DFT results

According to r²SCAN+rVV10, δ-NbN(100) on top of AgAlSe2(101) (remark: this method failed a lab check: work of separation) has a work of interfacial separation of 1.33 J m-2. According to PET-OMat-S (machine-learned potential), monoclinic Co2NiAl3 intermetallic (No. 12) has an isotropic shear modulus μ (Hill approximation) of 70.80 GPa, a Young's modulus (Voigt–Reuss–Hill average) of 183.8 GPa, a ν (Hill average) of 0.298, a polycrystalline longitudinal sound velocity of 6.486 km/s, a speed of sound (shear waves, polycrystal) of 3.479 km/s and a θD from the mean sound velocity of 502.7 K. According to r²SCAN+rVV10, V_{Te}^{0} in orthorhombic Si1 Ta3 Te6 (No. 62) (Te-rich limit) has a defect formation enthalpy ΔHf of 2.64 eV. According to r²SCAN with HSE06 band edges, V_{Ca} in tetragonal barium calcium tungsten oxide Ba2CaWO6 (No. 87) (at the chemical potential limit most favorable to the defect) has an E_form (EF at midgap) of 1.09 eV.